Simulation summary

compound & symmetry & theory & formation energy [eV/atom] \\
\hline
GaTe & C2/m, No. 12 & r2SCAN+rVV10 & -0.33 \\